Calculated properties

formula & space group & method & √⟨u²⟩ per Cartesian component for Mg at 298 K [Å] & √⟨u²⟩ per Cartesian component for Cd at 298 K [Å] & √⟨u²⟩ per Cartesian component for S at 298 K [Å] \\
\hline
CdMg$_2$S$_3$ & Fdd2 & r²SCAN & 0.115 & 0.125 & 0.109 \\